First-principles data

[r2SCAN+U] Cu2CoScO5 [P21, No. 4]: unit cell volume (Z = 8) = 768.2 Å³
[HSE06] K2NiF4-type Ca2SiO4 [I4/mmm]: conventional cell volume (14 atoms) = 148.5 Å³
[r²SCAN] Nb4ZnC2As [Amm2, No. 38]: conventional cell volume = 231.2 Å³, number of formula units Z = 2
[HSE06] NiCu5 [Cmmm, No. 65]: unit cell volume (12 atoms) = 139.9 Å³
[HSE06] Ru3Pt [Imm2]: unit cell volume (8 atoms) = 109.2 Å³, volume per atom = 13.65 Å³
[r²SCAN] Mo3Co3C [Fd-3m]: cell volume = 1351 Å³, number of atoms in the cell = 112, volume per atom = 12.06 Å³
[r²SCAN] ScCr2Co [F-43m]: unit cell volume = 237.9 Å³, number of formula units Z = 4
[r²SCAN] Li2ZnGeO4 [I-4m2, No. 119]: volume of the conventional unit cell (Z = 2) = 141.8 Å³, volume per atom = 8.860 Å³
[r²SCAN] Cs2KCeCl6 [Fm-3m, No. 225]: unit cell volume (40 atoms) = 1490 Å³
[PBEsol] NiAl4Ga [P4/mmm]: conventional cell volume (Z = 1) = 98.23 Å³
[r²SCAN] Rb4Tc6S13 [C2/c]: cell volume (92 atoms) = 2283 Å³, volume per atom = 24.82 Å³
[r²SCAN] La2RuPt3Ge4 [P-4m2]: unit cell volume = 191.2 Å³, number of atoms in the cell = 10, volume per atom = 19.12 Å³
[r²SCAN] Sc4Pb3Ge5 [Cm, No. 8]: conventional cell volume = 511.5 Å³, number of formula units Z = 2
[r²SCAN] RbPbLuF6 [P-6, No. 174]: unit-cell volume (9 atoms) = 130.6 Å³
[TM] Ti4C5 [I4/m]: unit-cell volume = 199.7 Å³, number of atoms in the cell = 18, volume per atom = 11.09 Å³
[r²SCAN] Li2BaAs2 [I4/mmm, No. 139]: unit cell volume = 220.6 Å³, number of atoms in the cell = 10
[PBE] hcp Cd [P63/mmc]: unit-cell volume = 45.42 Å³, number of atoms in the cell = 2
[r²SCAN] LaBC5 [Cmcm, No. 63]: unit cell volume = 329.6 Å³, number of atoms in the cell = 28
[r²SCAN] HgIn4P4Se [R3m, No. 160]: volume of the conventional unit cell (hexagonal axes) = 791.8 Å³, number of formula units Z = 3, volume per atom = 26.39 Å³
[r2SCAN+D3] α-CoI2 [P-3m1] (remark: D3 may have made this false): conventional cell volume (Z = 1) = 92.34 Å³
[r²SCAN] SrSiAsP [I212121, No. 24]: unit cell volume (16 atoms) = 387.7 Å³
[r2SCAN+rVV10] CaSnP2O8 [C2/m, No. 12]: cell volume V (Z = 2) = 296.4 Å³
[r²SCAN] Ti4MoBC4 [I4/m, No. 87]: volume of the conventional unit cell (Z = 2) = 206.0 Å³
[PET-MAD-S 1.6+D3(BJ) (machine-learned potential)] Rb2Li2ZrS4 [C222]: cell volume = 473.5 Å³, number of formula units Z = 2